Simulation summary

Calculations on TiMnCsBr₆ (space group C2) with r²SCAN+U+rVV10 yield a formation energy per atom of -1.50 eV per atom.
Calculations on C₁₈H₁₄F₄I₂N₂S₂ (space group P1̄) with r²SCAN+rVV10 yield a formation energy per atom of -0.21 eV per atom.
With r2SCAN meta-GGA, we obtain for Ru3Sb (space group P63/mmc) a formation energy per atom of 0.24 eV per atom.
With MS-PBEl, we obtain for InRh₂Ba (space group R3̄m) (remark: doubtful: it includes the strain energy of another functional's geometry) a formation energy per atom of -0.30 eV per atom.
With r2SCAN meta-GGA, we obtain for Ti₃PN (space group Cmcm) a formation energy per atom of -1.55 eV per atom.
Calculations on Sc6Ga2Sn (space group Immm) with r2SCAN meta-GGA yield a formation energy per atom of -0.54 eV per atom.
Calculations on Cd4ZnSeTe4 (space group I-4m2) with SOGGA yield a formation energy per atom of -0.36 eV per atom.
With DFT-LDA, we obtain for rock-salt LaSe (space group Fm-3m) a formation energy per atom of -2.05 eV per atom. Measurements on LaSe (Fm-3m) find a formation enthalpy of -405 kJ/mol (cubic, 298 K).
With r²SCAN+rVV10, we obtain for rhodium monoarsenide (RhAs) (space group P2₁/c) (NSP calculation) a formation energy per atom of -0.50 eV per atom.
Calculations on pentavanadium trisilicide (V₅Si₃) (space group I4/mcm) with DFT-LDA yield a formation energy per atom of -0.63 eV per atom. Experimentally, it has a formation enthalpy of -400 kJ/mol, or -0.52 eV/atom (298 K).
Calculations on Sc₃AsTe₃ (space group P2₁/m) with r²SCAN+rVV10 yield a formation energy per atom of -1.44 eV per atom.
Calculations on SnScAuTe₃ (space group P2₁/m) with r²SCAN+rVV10 yield a formation energy per atom of -0.64 eV per atom.
With r²SCAN+rVV10, we obtain for Ag₂LaCl₅ (space group C2/c) a formation energy per atom of -1.68 eV per atom.
With r²SCAN+rVV10, we obtain for InBiTe₂ (space group R3̄m) a formation energy per atom of -0.29 eV per atom.
With WC, we obtain for CuYP (space group P6̄m2) (remark: doubtful: it includes the strain energy of another functional's geometry) a formation energy per atom of -1.09 eV per atom.
Calculations on Zn₂Au₂Ca (space group I4/mmm) with r2SCAN meta-GGA yield a formation energy per atom of -0.49 eV per atom.